Calculated properties

antiperovskite Ca$_3$SnO was studied in MACE-MPA-0 (machine-learned potential), where its unit cell volume equals 115.5 Å³ and its number of atoms in the cell equals 5.

Within GGA-PBEsol, Hf$_2$TiPt$_2$AuZn$_3$ (space group Cmcm, no. 63) is found to have a unit cell volume of 593.6 Å³, a number of atoms in the cell of 36 and a volume per atom of 16.49 Å³.

Within r²SCAN, Nb3Ru (space group P4/mmm) is found to have a unit cell volume (Z = 1) of 67.46 Å³.

Sc$_4$Pd$_3$ (space group R$\bar{3}$m, no. 166) was studied in r²SCAN, where its unit cell volume (hexagonal axes, 21 atoms) equals 414.3 Å³ and its volume per atom equals 19.73 Å³.